Computed values

RbAuTe (space group P63/mmc) | r²SCAN+rVV10, harmonic | vibrational contribution to the entropy at 298 K using the r²SCAN functional: 155.4 J/(mol K) | min. cell-doubling phonon freq. (r2SCAN, imaginary as negative): 22 cm^-1 | ω_max(Γ) (r2SCAN, no LO-TO splitting): 114 cm^-1 | average phonon frequency ⟨ω⟩ calculated with r2SCAN: 80 cm^-1 | DFT-r2SCAN zero point energy: 14.8 meV per atom | upper bound over lower bound of the lowest forbidden phonon frequency range (DFT-r2SCAN, 1 if there is none): 1.1
TlLuSe2 (space group R-3m) | r²SCAN+rVV10, harmonic | vibrational contribution to the entropy at 298 K using the r²SCAN functional: 185.6 J/(mol K) | min. cell-doubling phonon freq. (r2SCAN, imaginary as negative): 33 cm^-1 | ω_max(Γ) (r2SCAN, no LO-TO splitting): 172 cm^-1 | average phonon frequency ⟨ω⟩ calculated with r2SCAN: 103 cm^-1 | DFT-r2SCAN zero point energy: 19.2 meV per atom | upper bound over lower bound of the lowest forbidden phonon frequency range (DFT-r2SCAN, 1 if there is none): 1.08